DFT results

* Co2Pt3Ni2 [R3m]: SevenNet-l3i5 (machine-learned potential) volume of the unit cell (hexagonal axes, 21 atoms) 284.6 Å³, volume per atom 13.55 Å³
* FeTaS4 [No. 187]: PBE+D3(BJ) volume of the unit cell (Z = 1) 103.5 Å³